Crystal; Symmetry; Method; Result
Y₅TaN₆; C2/m, No. 12; r2SCAN; volume 13.6 Å³/atom
Na3SrEu2BiSb2; Amm2; HSE06; theoretical least direct gap 1.16 eV